DFT results

## Na2Mg(SO3)2·2H2O (space group P-1), electrons
HSE06+SOC results
peak relaxation-time-normalized power factor at 300 K: 5.0 ×10¹⁰ W/(m K² s)
peak relaxation-time-normalized power factor at 600 K: 13 ×10¹⁰ W/(m K² s)
peak relaxation-time-normalized power factor at 900 K: 19 ×10¹⁰ W/(m K² s)

## ZnCa2O3 (space group Cmc21), p-type carriers
r²SCAN+SOC results
peak relaxation-time-normalized power factor at 300 K: 32 ×10¹⁰ W/(m K² s)
peak relaxation-time-normalized power factor at 600 K: 40 ×10¹⁰ W/(m K² s)
peak relaxation-time-normalized power factor at 900 K: 45 ×10¹⁰ W/(m K² s)

## Al8Mo3 (space group C2/m), p-type carriers
HSE06+SOC results
peak relaxation-time-normalized power factor at 300 K: 7.8 ×10¹⁰ W/(m K² s)
peak relaxation-time-normalized power factor at 600 K: 20 ×10¹⁰ W/(m K² s)
peak relaxation-time-normalized power factor at 900 K: 27 ×10¹⁰ W/(m K² s)

## Sr2NI (space group R-3m), electrons in the conduction band
HSE06+SOC results
peak relaxation-time-normalized power factor at 300 K: 13 ×10¹⁰ W/(m K² s)
peak relaxation-time-normalized power factor at 600 K: 36 ×10¹⁰ W/(m K² s)
peak relaxation-time-normalized power factor at 900 K: 62 ×10¹⁰ W/(m K² s)

## Sr5Si2N6 (space group C2/c), p-type carriers
HSE06+SOC results
peak relaxation-time-normalized power factor at 300 K: 6.2 ×10¹⁰ W/(m K² s)

## Ge5Te4Se (space group I4/mmm), p-type carriers
HSE06+SOC results
(PF/τ)_max (300 K, abs(S) ≥ 100 μV/K): 31 ×10¹⁰ W/(m K² s)

## ZrBaTeO6 (space group P-31c), electrons in the conduction band
HSE06+SOC results
(PF/τ)_max (300 K, abs(S) ≥ 100 μV/K): 6.0 ×10¹⁰ W/(m K² s)

## Bi6MoO12 (space group R-3), holes
HSE06+SOC results
peak relaxation-time-normalized power factor at 300 K: 9.6 ×10¹⁰ W/(m K² s)
peak relaxation-time-normalized power factor at 600 K: 24 ×10¹⁰ W/(m K² s)
peak relaxation-time-normalized power factor at 900 K: 31 ×10¹⁰ W/(m K² s)

## X2-Lu2SiO5 (space group C2/c), electrons in the conduction band
r²SCAN+SOC results
peak relaxation-time-normalized power factor at 300 K: 2.8 ×10¹⁰ W/(m K² s)
peak relaxation-time-normalized power factor at 600 K: 7.7 ×10¹⁰ W/(m K² s)
peak relaxation-time-normalized power factor at 900 K: 14 ×10¹⁰ W/(m K² s)

## NbO5As (space group P4/n), p-type carriers
HSE06+SOC results
peak relaxation-time-normalized power factor at 300 K: 27 ×10¹⁰ W/(m K² s)
peak relaxation-time-normalized power factor at 600 K: 45 ×10¹⁰ W/(m K² s)
peak relaxation-time-normalized power factor at 900 K: 53 ×10¹⁰ W/(m K² s)

## Ag6CaF8 (space group R-3), electrons in the conduction band
r²SCAN+SOC results
remark: The undoped crystal's own electrons and holes change the coefficient by 10 μV/K or more up to 10¹⁸ per cm³ at 900 K, and the second set's often at heavier doping and lower temperature too. Those values hang on the gap, and on giving electrons and holes the same relaxation time. r2SCAN usually makes a gap too narrow. HSE06 gives these bands a gap of 2.36 eV
peak relaxation-time-normalized power factor at 300 K: 3.0 ×10¹⁰ W/(m K² s)
peak relaxation-time-normalized power factor at 600 K: 8.4 ×10¹⁰ W/(m K² s)
peak relaxation-time-normalized power factor at 900 K: 15 ×10¹⁰ W/(m K² s)

## Ge3Te2Se (space group P-3m1), electrons in the conduction band
r²SCAN+SOC results
remark: The undoped crystal's own electrons and holes change the coefficient by 10 μV/K or more up to 10¹⁸ per cm³ at 300 K, up to 10¹⁹ at 600 K and up to 10²⁰ at 900 K, and the second set's often at heavier doping and lower temperature too. Those values, of which some even have their sign reversed, hang on the gap, and on giving electrons and holes the same relaxation time. r2SCAN usually makes a gap too narrow. HSE06 gives these bands a gap of 0.29 eV
peak relaxation-time-normalized power factor at 300 K: 83 ×10¹⁰ W/(m K² s)
peak relaxation-time-normalized power factor at 600 K: 260 ×10¹⁰ W/(m K² s)
peak relaxation-time-normalized power factor at 900 K: 420 ×10¹⁰ W/(m K² s)